Computed values

formula, space group, functional, result
LiCu3O2, Pn-3m, MACE-MPA-0 (machine-learned potential), unit-cell volume 131.5 Å³; number of atoms in the cell 12
NbNi2, I4/mmm, DFT (r2SCAN), unit cell volume (6 atoms) 77.96 Å³